First-principles data

Calculations on cubic Ti3BiH [Pm-3m] with r²SCAN yield an energy above hull of 19 meV/atom, a cohesive energy of 4.04 eV/atom, a states at Fermi level of 0.62 per eV per atom, an unenhanced Sommerfeld coefficient of 7.35 mJ/(mol K²), a density of 7.85 g/cm³ and a formation energy with spin-orbit coupling of -0.275 eV/atom.
Calculations on monoclinic Ca2Cr2O7 [C2/m] with r²SCAN+U yield a vibrational entropy (50 K) of 21 J/(mol K), a vibrational entropy (100 K) of 67 J/(mol K), a vibrational entropy (200 K) of 162 J/(mol K), a vibrational entropy (298 K) of 239 J/(mol K), a vibrational entropy (600 K) of 402 J/(mol K) and a vibrational entropy (1000 K) of 535 J/(mol K).
With r²SCAN, we obtain for Ti4AuZn3 [Pmma] an energy above hull of 36 meV/atom, a cohesive energy of 3.62 eV/atom, a states at Fermi level of 0.49 per eV per atom, an unenhanced Sommerfeld coefficient of 9.36 mJ/(mol K²), a density of 7.68 g/cm³ and a formation energy with spin-orbit coupling of -0.316 eV/atom.
Calculations on B19 TiAu [Pmma] (at 2.5 GPa) with PBEsol+DMFT yield an electronic heat capacity coefficient γ of 12.556 mJ/(mol K²).
With PBEsol+DMFT, we obtain for orthorhombic MoWBC2 [Imm2] ((1+1) SL) an electronic heat capacity coefficient γ of 5.665 mJ/(mol K²).
With r²SCAN, we obtain for monoclinic La(SeO3)2 [C2/c] an energy above hull of 101 meV/atom, a cohesive energy of 4.52 eV/atom, a states at Fermi level of 0.16 per eV per atom, an unenhanced Sommerfeld coefficient of 3.33 mJ/(mol K²) and a density of 4.70 g/cm³.
Calculations on stannite Cu2HgSiTe4 [I-42m] with PET-OMAD-S (machine-learned potential) yield a lowest optical phonon at the zone centre (negative if imaginary) of 31.27 cm⁻¹, a mean linear thermal expansion coefficient at 300 K of 7.093 10⁻⁶/K, a mean Grüneisen parameter at 300 K of 0.796, a heat capacity at constant pressure at 300 K of 191.36 J/(mol K) and an entropy at 298.15 K of 342.88 J/(mol K).
Calculations on a-Hf-Ta-O (cation ratio Hf:Ta = 54:46) with r²SCAN+rVV10 (remark: a learned potential made the glass) yield a vibrational entropy at 300 K of 2.42 k_B per atom and a zero-point energy of 70.1 meV/atom.